Computed values

The 119Sn Mössbauer spectrum of BaSn2S4 [Pnma] was studied in r2SCAN+rVV10, where its mean isomer shift against CaSnO3 or SnO2 equals 2.68 mm/s. The 119Sn Mössbauer spectrum of YbMgSn [P-62m] was studied in DFT-r2SCAN, where its mean isomer shift against CaSnO3 or SnO2 equals 1.78 mm/s. Within DFT-r2SCAN, the 119Sn Mössbauer effect in BaSn$_{5}$ [P6/mmm] is found to have a mean isomer shift against CaSnO3 or SnO2 of 2.55 mm/s. The 119Sn Mössbauer effect in Ca$_{5}$Sn$_{3}$F [I4/mcm] was studied in DFT-r2SCAN, where its mean isomer shift against CaSnO3 or SnO2 equals 1.89 mm/s.